DFT results

| Crystal | Symmetry | Case | Method | out-of-plane strain normal to (10-10) [%] |
|---|---|---|---|---|
| HgCd3Se2Te2 | R3m, #160 | ε_biax = -3% in the (10-10) plane | HSE06 hybrid DFT | 3.044 |